Mg5Te4S (P3m1) / r2SCAN+rVV10 shifted to the HSE06 gap / computed onset above band gap: 0.66 eV / onset of direct absorption at 10 per μm: 4.42 eV / direct absorption at 589 nm: 0.00 per μm / efficiency of an ideal solar cell 0.5 μm thick by direct absorption: 3.9 %
SrRuN3 (Cmcm) / MACE-MPA-0 (machine-learned potential) / volume: 15 Å³/atom
trirutile ZnTa2O6 / r2SCAN / cohesive energy with spin-orbit coupling: 6.51 eV/atom
PbCdSnCl6 (P42nm) / r2SCAN+rVV10 / energy above hull: 70 meV/atom / cohesive energy: 3.05 eV/atom / density: 4.06 g/cm³ / formation energy with spin-orbit coupling: -1.261 eV/atom
Na2CuNiF7 (Imma) / r2SCAN+U / energy above hull: 0.0 meV/atom / density: 3.78 g/cm³
Cs3Ce2SnS6 (C2/m), 119Sn Mössbauer effect / r2SCAN+rVV10 / isomer shift against CaSnO3 or SnO2 (Sn): 3.96 mm/s / quadrupole splitting (Sn): 0.05 mm/s / field gradient Vzz (Sn): -0.63 ×10²¹ V/m² / field gradient's asymmetry (Sn): 0.24
Mg2B (R3m) / r2SCAN / width of hyperbolic range: 0.43 eV / mean interband ε2 from 800 to 2500 nm: 45
double perovskite Ba2ZnWO6 / HSE06 / computed least direct gap: 4.56 eV / computed band gap with spin-orbit coupling: 4.46 eV